* MoTeO6 (space group R-3, No. 148): r2SCAN+D4 magnetic moment per atom 0.00 μ_B/atom
* scheelite-type lithium holmium tetrafluoride: DFT (r2SCAN) density ρ 5.88 g/cc, E_hull (compound itself excluded from the hull) -12 meV/atom [lab value: density = 5.72 g/cm³ (scheelite)]
* LuTc2Si2 (space group I4/mmm, No. 139): DFT (r2SCAN) density ρ 8.52 g/cc, E_hull (compound itself excluded from the hull) 89 meV/atom, cohesive energy E_c 5.86 eV/atom, D(E_F) 0.86 per eV per atom
* Ni3C (space group P6322): DFT (PBE) theoretical band-gap energy 0.00 eV
* CsPt2Se2 (space group R-3m, No. 166): HSEsol theoretical band-gap energy 1.80 eV
* AgAuBr2 (space group P21/c, No. 14): DFT (PBE) density ρ 5.63 g/cc, E_hull (compound itself excluded from the hull) -5 meV/atom, cohesive energy E_c 2.33 eV/atom
* zinc-blende beryllium sulphide, at 9 GPa: r2SCAN+D3(BJ) atomic volume 13.2 Å³/atom
* BPSe4 (space group I-4, No. 82): MACE-MPA-0 (machine-learned potential) bulk elastic modulus 27 GPa
* rock-salt lithium iodide, +1.5% biaxial strain in the (001) plane: mBJ direction-averaged hole mass m_h (harmonic mean) 0.798 m_0
* BiGaN2 (space group P-4m2, No. 115): PET-MAD-S 1.6 (machine-learned potential) atomic volume 15.6 Å³/atom
* TiMoN (space group I41md): DFT (PBEsol) density ρ 7.391 g/cc, average nearest-neighbor distance 2.036 Å, cell parameter a 4.186 Å, unit-cell parameter c 8.092 Å, average Ti-site bond length (3 nearest neighbors) 2.071 Å
* CrRhPt2 (space group P4/mmm, No. 123): DFT (r2SCAN) density ρ 15.79 g/cc, cohesive energy E_c 5.36 eV/atom, D(E_F) 1.14 per eV per atom
* ordered W0.5Mo0.5F3 (space group Fm-3m, No. 225): r2SCAN+U density ρ 4.67 g/cc
* LiGa2 (space group Fm-3m, No. 225): DFT (r2SCAN) atomic volume 17.1 Å³/atom
* MnNi4H3 (space group Cm, No. 8): DFT (r2SCAN) density ρ 7.86 g/cc, E_hull (compound itself excluded from the hull) 39 meV/atom, cohesive energy E_c 3.67 eV/atom, D(E_F) 0.38 per eV per atom
* Ti4B5O (space group Cmcm, No. 63): DFT (r2SCAN) density ρ 4.77 g/cc, E_hull (compound itself excluded from the hull) 12 meV/atom, cohesive energy E_c 6.66 eV/atom, D(E_F) 0.22 per eV per atom